Simulation summary

Compound	Space group	Case	Theory	Result
YMg2Cu4	I4/mmm	-	DFT (r2SCAN)	number of 4d electrons per yttrium atom in filled states 2.5; E_F-referenced center of mass of the occupied Y 4d partial DOS -2.31 eV; number of 3d electrons per copper atom in filled states 9.8; E_F-referenced center of mass of the occupied Cu 3d partial DOS -3.11 eV
TiNiPdGa	F-43m	-	DFT (r2SCAN)	elastic tensor component C11 185 GPa; elastic tensor component C12 172 GPa; elastic tensor component C44 65.6 GPa
In4Sb3Se	I-42m	-	PBEsol + spin-orbit coupling	energy below which phonons contribute half of the electrical resistivity at 77 K 4.6 meV
Mg3AgB4	P-6m2	-	DFT (r2SCAN)	B_0 113 GPa
Ta2CoIr5	Amm2	-	DFT (r2SCAN)	elastic tensor component C11 621 GPa; elastic tensor component C12 164 GPa; elastic tensor component C13 192 GPa; elastic tensor component C22 590 GPa; elastic tensor component C23 193 GPa; elastic tensor component C33 573 GPa
4H-SiC	P63mc	interstitial Ti	r2SCAN with HSE06 band edges	charge-state transition level (4+/3+) referenced to the VBM 0.45 eV; charge-state transition level (4+/3+) under the CBM 2.69 eV; charge-state transition level (3+/2+) referenced to the VBM 0.85 eV; charge-state transition level (3+/2+) under the CBM 2.29 eV; charge-state transition level (2+/+) referenced to the VBM 1.97 eV; charge-state transition level (2+/+) under the CBM 1.18 eV
MnInGe	I4mm	at the lattice parameters of MnAlGe	DFT (r2SCAN)	calculated direct band gap 0.729 eV
P42/mnm MgF2(110) on Fm-3m CsF(110), fit 3	-	-	r2SCAN+rVV10 with HSE06 band edges	valence band step from CsF to MgF2 -2.14 eV; conduction band step from CsF to MgF2 0.149 eV